First-principles data

r2SCAN+rVV10 gives Ta2AgS4 (space group P3m1) a spectral position of the reflectivity minimum of 610 nm and a reflectance at the local minimum of the reflection spectrum of 26 %.

r2SCAN with HSE06 band edges predicts that a Li dopant on a Mg site in SnMgAg2S4 (space group P-42m) (under the most favorable growth conditions for the defect) has an E_f(q = 0, E_F = E_VBM) of 0.98 eV and an E_f(q = -1, E_F = E_VBM) of 1.03 eV.

HSE06 + spin-orbit coupling predicts that the Zn0.4375Cd0.5625Se/CdS0.875Te0.125 interface, (001) orientation, at the in-plane lattice constant of Zn0.4375Cd0.5625Se has a ΔE_c (CdS0.875Te0.125 relative to Zn0.4375Cd0.5625Se) of -0.147 eV, a ΔE_v (Zn0.4375Cd0.5625Se relative to CdS0.875Te0.125) of 0.0938 eV, a calculated band gap of Zn0.4375Cd0.5625Se of 1.69 eV and a calculated band gap of CdS0.875Te0.125 of 1.64 eV.

r2SCAN predicts that triclinic Mg2B2O5 has an electron density-of-states effective mass of 0.49 mₑ, an effective density of states in the conduction band at 300 K of 8.6e+18 cm^-3, an energy offset of the second conduction band from the first of 1.26 eV, a hole effective mass m_p* of 5.1 mₑ, a hole DOS mass m_dh of 9.4 mₑ and a N_v at 300 K of 7.2e+20 cm^-3.

r2SCAN+rVV10 predicts that Sn2GeF8 (space group C2/m) has a density of 4.47 g cm⁻³, an E_hull (compound itself excluded from the hull) of 24 meV per atom and a cohesive energy of the solid of 4.20 eV per atom.

r2SCAN with HSE06 band edges gives Ru on Ba's site in tetragonal BaTiO3 (space group P4mm) (in the growth that favours it most) (remark: further charges may be stable; By its imaginary polar vibration the perfect crystal would distort at 0 K, and these numbers are for the undistorted form) an E_f(q = +4, E_F = E_VBM) of -3.90 eV, an E_f(q = +3, E_F = E_VBM) of -2.34 eV, an E_f(q = +2, E_F = E_VBM) of -1.35 eV, an E_f(q = 0, E_F = E_VBM) of 2.86 eV, an E_f(q = -1, E_F = E_VBM) of 5.82 eV and an E_f(q = -2, E_F = E_VBM) of 8.99 eV.

HSE06 gives hexagonal Al4SiC4 a minimum optical phonon frequency ω_min at the Γ point (imaginary modes negative) of 84.67 cm⁻¹.

r2SCAN gives TbCo4B4 (space group P42/nmc) a mean Tb Bader volume of 13.5 Å3, a mean Co Bader volume of 10.1 Å3 and a mean B Bader volume of 8.1 Å3.

HSE06 gives Na2ScSbSe4 (space group P2/m) a calculated energy band gap of 1.77 eV.

PBEsol gives KH2PO3Se (space group Cm) (remark: without LO-TO splitting) a highest phonon wavenumber at q = 0 (without LO–TO splitting) of 2299 cm⁻¹.

r2SCAN+rVV10 gives UNa2GeO6 (space group P21/m) a magnetization M of 0.00 Bohr magnetons per atom.

As measured, Al3Ti (I4/mmm) has a = 3.84, c = 8.58 Å (D0_22). r2SCAN+D3 predicts that D022 Al3Ti has a length of lattice vector a of 3.801 Å and a lattice parameter c of 8.508 Å.

r2SCAN predicts that RuAgCl6 (space group R-3) has a splitting between the top valence band and the next same-spin band of 0.00 eV.

r2SCAN with HSE06 band edges predicts that an Al dopant on a Si site in Mg2Si (space group Fm-3m) has a number of unpaired spins in charge state 0 of 1 and a number of unpaired spins in charge state -1 of 0.00.

PBEsol gives a neutral Si monovacancy in EuKSiS4 (space group P21/m) (calculated in a cell of 28 atoms) a near-Fermi-level density of states (DOS, window half-width ≈ 0.4 eV) of 1.178 states/eV per atom, a spin polarization near E_F of 85.52 %, a total spin moment m_s of the cell of 24.65 μ_B and a highest spin magnetic moment among all atomic sites of 6.520 μ_B.

HSE12+SOC gives NbTa2Hf3C6 (space group P-3m1) (with the lattice vectors of Ti3Ta2NbC6) a near-Fermi-level density of states (DOS, window half-width ≈ 0.4 eV) of 0.202 states/eV per atom.